Calculated properties

Q: What does r²SCAN+rVV10 give for Li₂RhCdIn in R-3m?
A: The unit cell volume (hexagonal axes) is 495.3 Å³ and the number of atoms in the cell is 30.